- Ga3BN4 (No. 8): AFQMC on cohesion (with the RPA's size correction) AFQMC cohesive energy 4.87 eV per atom, correlation fraction of the cohesive energy (E_coh^corr/E_coh) 44.3 %